- K5AgO2S (P4/mmm), self-trapped hole: r2SCAN+rVV10 trapping energy 0.43 eV, level above valence band 1.10 eV, distortion energy 0.67 eV, hopping barrier 0.11 eV
- strontium yttrate (Cmcm, No. 63), yttrium on the strontium site, at the chemical potential limit most favorable to the defect: r2SCAN with HSE06 band edges formation energy with Fermi level at valence band top (charge +1) -3.70 eV, formation energy with Fermi level at valence band top (charge 0) 0.97 eV
- Ag4Sn3Se8 (R-3m, No. 166): HSE theoretical band gap with spin-orbit coupling 0.00 eV
- NaLiTlSb (R3m, No. 160): GGA-PBEsol (remark: doubtful: it relaxed to a cell whose proportions differ from the given one's by over 8%) lowest optical phonon at the zone centre (negative if imaginary) 78.60 cm⁻¹
- Al5As3S3 (Pmm2, No. 25): r²SCAN bulk modulus 52 GPa
- K2Ca6Si4O15 (P2/c), Si vacancy, site 4g at 0.22 0.21 0.24: r2SCAN with HSE06 band edges zero phonon line (electron capture at charge -3) 2.93 eV, relaxation energy (electron capture at charge -3) 1.27 eV, mean phonon energy (electron capture at charge -3) 56 meV, lower bound on the Huang Rhys factor (electron capture at charge -3) 22.7, classical barrier to nonradiative capture (electron capture at charge -3) 0.55 eV, emission peak if radiative (electron capture at charge -3) 1.66 eV
- HgMnTe2 (R3m, No. 160): r2SCAN+rVV10 interband ε2 (0.5 eV) 31, interband ε2 (0.75 eV) 17, interband ε2 (1 eV) 14, interband ε2 (1.25 eV) 20, interband ε2 (1.5 eV) 23, interband ε2 (2 eV) 12
- Sc2Cu4As5 (I4/mmm): r²SCAN plasma frequency 4.04 eV, rms Fermi velocity 5.26 ×10⁵ m/s, resistivity times mean free path 19.9 ×10⁻¹⁶ Ω m², lowest plasma frequency 1.93 eV, highest plasma frequency 4.75 eV, resistivity times mean free path along best axis 15.2 ×10⁻¹⁶ Ω m²
- ordered InSe0.5S0.5 (P-3m1, No. 164): r2SCAN+D3(BJ) mean electron effective mass 0.15 electron masses
- RuBeP (Pnma, No. 62): GGA-PBEsol volume 11.2 Å³ per atom
- Ti4Cr2C5As (P63/mmc, No. 194): r²SCAN largest atomic moment 2.05 μB, magnetisation 0.00 T, size of the spin polarisation at Fermi level 0.00 %, lead of parallel spins over the best other order -17 meV per magnetic atom
- α-AlF3 (R-3c): r²SCAN Frohlich binding (hole) 760 meV, Frohlich binding (electron) 241 meV